Simulation summary

Formula; Symmetry; Method; Result
Na3Au3Bi2; R-3m; r2SCAN+rVV10; "volume of the conventional unit cell (hexagonal axes, 24 atoms) 602.2 Å³; volume per atom 25.09 Å³"
NiPdCu3; P-1; r2SCAN meta-GGA; volume of the conventional unit cell (Z = 2) 119.8 Å³
YScSe2; Cm; HSE06 hybrid DFT; volume of the conventional unit cell (8 atoms) 176.3 Å³
La2Y2Sb3Bi; I4/mmm; MACE-MPA-0 (machine-learned potential); "volume of the conventional unit cell (16 atoms) 530.1 Å³; volume per atom 33.13 Å³"